Simulation summary

[DFT-r2SCAN] Fe6Zn2B (Fm-3m): cell volume per atom = 11.6 Å3/atom
[SevenNet-0 (machine-learned potential)] MgIrF₆ (R-3, No. 148): cell volume per atom = 14.0 Å3/atom
[HISS] MgInZr₈Cu₂ (I4/mmm, No. 139): cell volume per atom = 21.2 Å3/atom
[r²SCAN+U] MgNiGe₂O₆ (C2/c, No. 15): cell volume per atom = 10.8 Å3/atom
[DFT-HSE06] CrHfAs₂ (P-3m1, No. 164), -2% biaxial strain in the (0001) plane: cell volume per atom = 18.1 Å3/atom
[DFT-PBEsol] ScH₃ (R-3c, No. 167), at 10 GPa: cell volume per atom = 7.9 Å3/atom
[DFT-HSE06] Co6Sn5Al (Cmmm), no spin: cell volume per atom = 14.2 Å3/atom
[DFT-HSE06] Zr₃PdC (Cmcm, No. 63): cell volume per atom = 17.6 Å3/atom
[PET-OMAD-S (machine-learned potential)] Hg2SnSiAs4 (Fmm2): cell volume per atom = 26.0 Å3/atom
[r²SCAN+rVV10] SrAuVTe3 (P21/m): cell volume per atom = 27.2 Å3/atom
[DFT (LDA)] Sn4Si3C (P3m1): cell volume per atom = 23.1 Å3/atom
[DFT-r2SCAN] CdZnSSe (P63mc): cell volume per atom = 24.1 Å3/atom